{"compound": "Sr incorporated in a 5-nanometer Ga19In17N36 film", "method": "VASP (HSE06 on PBE+U geometries)", "level above the valence edge [eV]": 0.7932, "barrier to electron capture [eV]": 0.0872, "log10 of the SRH lifetime [s]": -8.99, "internal quantum efficiency at 1000 A/cm² [%]": 8.67}
{"compound": "Hg incorporated in a 10-nanometer Ga17In19N36 film", "method": "VASP (PBE+U)", "level above the valence edge [eV]": 0.7093, "barrier to electron capture [eV]": 0.224, "log10 of the SRH lifetime [s]": -7.33}